First-principles data

1. β-Si3N4 (space group P63/m), P on Si's site next to a vacancy of Si: DFT (r2SCAN) (remark: P_Si–v_Si(-5) may not be converged; P_Si–v_Si can rearrange into a lower defect) transition level above valence band (-3/-5) 5.07 eV
2. MnIr4Al3 (space group I4/mmm): DFT (r2SCAN) mean Bader charge (Mn) 0.97 e, mean Bader charge (Ir) -1.94 e, mean Bader charge (Al) 2.26 e
3. rosenhahnite (Ca3Si3O8(OH)2): r2SCAN+SOC valence spin splitting 0.00 meV, valence spin splitting coefficient α 0.00 eV Å, conduction spin splitting 0.00 meV, conduction spin splitting coefficient α 0.00 eV Å
4. C, Sn migration by the interstitial mechanism, diamond-cubic, charge +2: RPA+ on r2SCAN's orbitals (remark: r2SCAN's barrier changed by -0.55 eV from the smaller supercell to the larger, so it may not be converged in the cell's size; In r2SCAN a form with the displaced host atom further from the guest, or the host further rearranged, lies up to 0.5 eV below the lowest compact form; r2SCAN's own value at that k-point differs by 0.41 eV from that with the cell's usual sampling, so the defect's levels disperse or its state differs) migration barrier (in all three dimensions) 3.96 eV